Simulation summary

| crystal | method | minimum interfacial distance [Å] | interfacial dipole energy [eV] |
|---|---|---|---|
| R-3m LiPb(10-11) on C2/m Lu2Si2O7(110) | r2SCAN+rVV10 | 1.89 | 0.05 |
| hexagonal AlB2 (0001)/tetragonal Zr3GeO8 (001) interface | r2SCAN+rVV10 | 1.76 | 0.33 |